First-principles data

r2SCAN gives niobium tin antimonide (NbSnSb) (Fmmm, no. 69) an abs. cross section per particle volume (small sphere in water, 400–700 nm) of 7.9 μm²/μm³ and an abs. cross section per particle volume (small sphere in water, 700–1350 nm) of 4.3 μm²/μm³.
r²SCAN+rVV10 and r²SCAN gives gold sulfide (AuS) (C2/m, no. 12) a position of the strongest infrared absorption band of 326 cm⁻¹, a band strength A of the most intense IR absorption of 147 km/mol, an IR intensity summed over all modes of 160 km/mol and a highest LO frequency of the IR-active modes of 346 cm⁻¹.